SrCoNiAs2 (space group I-4m2)
functional: r2SCAN
Drude plasma frequency: 4.19 eV
rms band velocity at the Fermi level: 4.85 ×10⁵ m/s
ρλ: 14.7 ×10⁻¹⁶ Ω m²
plasma frequency along the direction where it is lowest: 3.59 eV
maximum plasma energy ħω_p: 4.45 eV
ρ × λ (best axis): 13.1 ×10⁻¹⁶ Ω m²

Pd3Pt5 (space group P4/mmm)
functional: r2SCAN
lightness (L*): 90
color coordinate a*: 0.00
colour coordinate b*: 4
colour coordinate C* (CIELAB): 4

Sr3WO6 (space group R-3), substitutional C impurity at the O site, site 18f at 0.03 0.18 0.41
functional: r2SCAN with HSE06 band edges
remark: further charges may be stable
ZPL energy for hole capture by the +1 charge state: 2.54 eV
lattice relaxation energy for hole capture by the +1 charge state: 1.12 eV
PL peak position for radiative hole capture by the +1 charge state: 1.42 eV
photoluminescence linewidth at 300 K for recombination of a valence-band hole with the defect in charge state +1: 0.72 eV

Pd3SbO8 (space group R-3m)
functional: r2SCAN
Fermi-level DOS projected onto Pd 4d orbitals (per eV per Pd atom): 0.52
Fermi-level DOS projected onto Sb 5s orbitals (per eV per Sb atom): 0.00
Fermi-level DOS projected onto Sb 5p orbitals (per eV per Sb atom): 0.11
Fermi-level DOS projected onto O 2p orbitals (per eV per O atom): 0.19

Y5Pt2Sb (space group I4/mcm), (101) surface, ending in half a plane of Y over Y and Pt
functional: r2SCAN
surface energy per unit area: 1.14 J/m2

NbWMo2 (space group Imm2)
functional: PBEsol
DOS near EF (about ±0.2 eV): 0.465 states/eV per atom
average Fermi velocity: 7.456 10⁵ m/s
GH: 118.2 GPa
E_Hill: 308.9 GPa
unscreened plasma energy averaged over polarisation directions: 7.504 eV
⟨ρλ⟩ (orientational average): 7.911 10⁻¹⁶ Ω m²

TaW (space group Imma)
functional: r2SCAN
crystal density: 17.99 g/cm3
formation energy with respect to competing phases: -3 meV/atom
cohesive energy Ec: 8.07 eV atom⁻¹
total DOS at the Fermi energy: 0.68 per eV per atom

Hf4GaGeC2 (space group P-6m2)
functional: PBEsol
elastic stiffness coefficient c33: 277.6 GPa
elastic stiffness coefficient c44: 113.8 GPa
polycrystalline Poisson's ratio ν (Hill average): 0.222
vL (polycrystal): 5.089 km/s
polycrystalline transverse sound velocity: 3.043 km/s
elastic Debye temperature θD: 400.2 K